DFT-r2SCAN predicts that RuIr (space group P-3m1, trigonal) ((0001)-plane biaxial strain: -3%) has a lattice strain Δd/d_0 of the (0001) planes of 2.031 %.
DFT-r2SCAN predicts that Cd2AuZn3 (space group R-3m, rhombohedral) ((0001)-plane biaxial strain: +1%) has a lattice strain Δd/d_0 of the (0001) planes of -0.690 %.